We ran r2SCAN+U on Rb2NiF6 (space group Fm-3m) and found that its specific heat capacity at constant volume c_V (T = 298 K) is 0.544 J g⁻¹ K⁻¹.
We ran r2SCAN+U on CaV4O9 (space group P4/n) and found that its specific heat capacity at constant volume c_V (T = 298 K) is 0.653 J g⁻¹ K⁻¹.
When BaAgAs (space group P6_3/mmc) is calculated with r2SCAN+rVV10, the specific heat capacity at constant volume c_V (T = 298 K) is 0.228 J g⁻¹ K⁻¹.
When TbH2Br (space group R-3m) is calculated with r2SCAN+rVV10, the specific heat capacity at constant volume c_V (T = 298 K) is 0.247 J g⁻¹ K⁻¹.
We ran r2SCAN+U on Fe(SeO4)F (space group C2/c) and found that its specific heat capacity at constant volume c_V (T = 298 K) is 0.594 J g⁻¹ K⁻¹.
We ran r2SCAN+U on K2NiO2 (space group I4/mmm) and found that its specific heat capacity at constant volume c_V (T = 298 K) is 0.643 J g⁻¹ K⁻¹.
We ran r2SCAN+U on V3Si2O8 (space group Pc) and found that its specific heat capacity at constant volume c_V (T = 298 K) is 0.641 J g⁻¹ K⁻¹.
When Zn5TeSe4 (space group R3m) is calculated with r2SCAN, the specific heat capacity at constant volume c_V (T = 298 K) is 0.308 J g⁻¹ K⁻¹.
When HgCd2Te3 (space group Cc) is calculated with r2SCAN+rVV10, the specific heat capacity at constant volume c_V (T = 298 K) is 0.181 J g⁻¹ K⁻¹.
When Mg4MnTe5 (space group I-4) is calculated with r2SCAN+rVV10, the specific heat capacity at constant volume c_V (T = 298 K) is 0.298 J g⁻¹ K⁻¹.
When Ag3Ga2AlSe6 (space group I-4) is calculated with r2SCAN, the specific heat capacity at constant volume c_V (T = 298 K) is 0.293 J g⁻¹ K⁻¹.
We ran r2SCAN+rVV10 on Na2AuSb (space group Cmcm) and found that its specific heat capacity at constant volume c_V (T = 298 K) is 0.266 J g⁻¹ K⁻¹.
We ran r2SCAN+rVV10 on CsTmSiS4 (space group P2_12_12_1) and found that its specific heat capacity at constant volume c_V (T = 298 K) is 0.336 J g⁻¹ K⁻¹.
We ran r2SCAN on NaYP2O7 (space group P2_1) and found that its specific heat capacity at constant volume c_V (T = 298 K) is 0.642 J g⁻¹ K⁻¹.
When NaEr(SO4)2 (space group P2_1/m) is calculated with r2SCAN, the specific heat capacity at constant volume c_V (T = 298 K) is 0.516 J g⁻¹ K⁻¹.
We ran r2SCAN on La2Zr2O5Se2 (space group I4/mmm) and found that its specific heat capacity at constant volume c_V (T = 298 K) is 0.335 J g⁻¹ K⁻¹.